First-principles data

Q: What does DFT-LDA give for kawazulite (Bi$_2$Te$_2$Se) (shear strain of +3.6% between the [11$\bar{2}$0] and [1$\bar{1}$00] directions)?
A: The E(ε) − E(0) is 3.815 meV per atom and the τ is 1.100 GPa.